1. Mg2GaAl2 (P2/m): PET-OMat-S (machine-learned potential) (remark: doubtful) formation energy per atom -0.03 eV per atom
2. LiTiO2 (I4_1/amd): DFT (r2SCAN) formation energy per atom -2.87 eV per atom
3. Pd5TlSb (P4/mmm): revTPSS (remark: doubtful: it includes the strain energy of another functional's geometry) formation energy per atom -0.34 eV per atom
4. AmVSi2O7 (C2): r²SCAN+U formation energy per atom -3.03 eV per atom